Simulation summary

According to PBEsol, PtCuAl3 in P3m1 has a 300 K lattice-scattering resistivity in the basal plane of 7.992 uOhm cm, a phonon-limited resistivity along the c axis at 300 K of 10.33 uOhm cm, a λ of 0.216 and a mean free path of electrons at 300 K of 19.88 nm.
At the r2SCAN level, B1 Hf1 Si1 Zr1 in P4/mmm, no. 123 (on the lattice of HfZrCSi) shows a 300 K lattice-scattering resistivity in the basal plane of 9.669 uOhm cm, a phonon-limited resistivity along the c axis at 300 K of 10.33 uOhm cm, a λ of 0.338 and a mean free path of electrons at 300 K of 12.86 nm.